Simulation summary

r2SCAN+U gives KSrCrF6 [I-4] a conventional cell volume (Z = 2) of 258.7 Å³ and a volume per atom of 14.37 Å³. DFT (r2SCAN) predicts that La2NiCu3 [Pmm2] has a unit-cell volume (Z = 1) of 121.4 Å³. rev-vdW-DF2 gives trigonal CsNO2 (caesium nitrite) [P3121] a volume of the conventional unit cell of 237.7 Å³ and a number of formula units Z of 3. DFT (PBE) predicts that trigonal AgNiSn2 [P-3m1] has a unit cell volume (Z = 1) of 81.79 Å³. DFT (PBEsol) predicts that trigonal ZrRu2N3 [P-3m1] has a volume of the conventional unit cell (6 atoms) of 60.35 Å³ and a volume per atom of 10.06 Å³. DFT (PBEsol) gives rhombohedral Hg6BeS2Se5 [R3m] a conventional cell volume (hexagonal axes) of 1095 Å³ and a number of formula units Z of 3. MACE-MPA-0 (machine-learned potential) gives cubic trilithium antimonide a unit cell volume of 282.2 Å³ and a number of atoms in the cell of 16. DFT (r2SCAN) predicts that tetragonal Na7Ca2Pd [P4/mmm] has a conventional cell volume of 343.5 Å³, a number of formula units Z of 1 and a volume per atom of 34.35 Å³. HSE06+D3 predicts that trigonal Mg2Ga2Se2S3 [P-3m1] has a conventional cell volume (9 atoms) of 184.7 Å³. DFT (PBEsol) gives orthorhombic ScNiZnAl [Imm2] a unit cell volume (8 atoms) of 115.3 Å³. PET-MAD-S 1.6 (machine-learned potential) predicts that Li5CdAg6Sn4 [Fmm2] has a unit-cell volume (64 atoms) of 1190 Å³. r2SCAN+U gives tetragonal NiCrReO6 [P-421m] a conventional cell volume of 186.7 Å³ and a number of formula units Z of 2. DFT (r2SCAN) gives CuAlTe2 [Pmm2] a unit-cell volume (Z = 1) of 109.5 Å³ and a volume per atom of 27.36 Å³. DFT (r2SCAN) predicts that monoclinic ordered Cd0.2Hg0.6Zn0.2S0.2Te0.8 [Cm] has a cell volume of 634.6 Å³ and a number of atoms in the cell of 20. rigid-ion Morse (force field) predicts that orthorhombic Mg3Ti2O7 [Cmc21] has a volume of the conventional unit cell of 493.0 Å³, a number of formula units Z of 4 and a volume per atom of 10.27 Å³. PET-MAD-S 1.6 (machine-learned potential) predicts that Hf4PdCd [C2/m] has a conventional cell volume of 244.4 Å³ and a number of atoms in the cell of 12. DFT (r2SCAN) predicts that orthorhombic Ti4GeSi7 [I212121] has a unit cell volume of 681.1 Å³ and a number of formula units Z of 4. DFT (PBEsol) predicts that Cs2NaAlBr5F [I4mm] has a cell volume of 580.3 Å³ and a number of formula units Z of 2. DFT (r2SCAN) gives orthorhombic ZrSnO4 [Cmmm] a volume of the unit cell (Z = 2) of 150.2 Å³ and a volume per atom of 12.52 Å³. AM05 predicts that trigonal La2AuCuGe2 [P3m1] has a conventional cell volume (Z = 1) of 133.0 Å³. DFT (r2SCAN) predicts that monoclinic Cr6In6P2N [C2/m] has a unit cell volume (30 atoms) of 552.6 Å³. DFT (PBE) predicts that AlInP2 [Cm] has a volume of the unit cell of 561.6 Å³ and a number of formula units Z of 6. DFT (r2SCAN) gives orthorhombic GaAsO4 (gallium(III) arsenate) [C2221] a unit cell volume of 355.7 Å³ and a number of atoms in the cell of 24. DFT (r2SCAN) gives ZrNbO4 [P-4m2] a unit cell volume (Z = 1) of 65.56 Å³. DFT (r2SCAN) predicts that CdBr2 [I-42d] has a unit-cell volume (12 atoms) of 420.0 Å³. DFT (r2SCAN) predicts that sillimanite (Al2SiO5) has a cell volume (32 atoms) of 332.2 Å³. r2SCAN+D4 gives trigonal V2C (vanadium hemicarbide) [P-3m1] a volume of the unit cell (Z = 1) of 32.07 Å³. r2SCAN+D4 predicts that C15b ZrNi5 has a cell volume V (24 atoms) of 291.6 Å³ and a volume per atom of 12.15 Å³. DFT (r2SCAN) gives tetragonal Rh2CuTe [I4/mmm] a unit cell volume of 119.7 Å³ and a number of formula units Z of 2. r2SCAN+rVV10 predicts that tetragonal BiSbO2I2 [P4mm] has a volume of the conventional unit cell of 142.6 Å³, a number of formula units Z of 1 and a volume per atom of 23.76 Å³. PET-OMat-S (machine-learned potential) gives InGaNSb [R3m] a cell volume (hexagonal axes) of 268.8 Å³ and a number of atoms in the cell of 12. r2SCAN+U gives Mn2CrF6 [P21/c] a cell volume V (18 atoms) of 234.7 Å³ and a volume per atom of 13.04 Å³.